DFT results

According to r²SCAN+rVV10, LaOSe (space group Cmce, No. 64) has a highest AO figure of merit for longitudinal acoustic waves of 19.74 10⁻¹⁵ s³/kg, a maximum n⁷p²/(ρv) for Brillouin scattering of 711.2 10⁻⁹ m² s/kg, a mean refractive index change per unit pressure of 7.82 10⁻³ per GPa and a largest stress-optical coefficient of 10.5 per TPa.